PBE run on ScZrH4 (R-3m) finished: conventional cell volume (hexagonal axes, Z = 3) = 163.1 Å³
r2SCAN run on cobalt monotelluride (P63/mmc) finished: unit cell volume = 68.95 Å³, number of atoms in the cell = 4, volume per atom = 17.24 Å³
r2SCAN run on AgInSn3 (C2/m) finished: cell volume (Z = 4) = 525.7 Å³
PET-OMat-S (machine-learned potential) run on HfTiCu4Al2 (P-6m2) finished: unit cell volume = 117.4 Å³, number of formula units Z = 1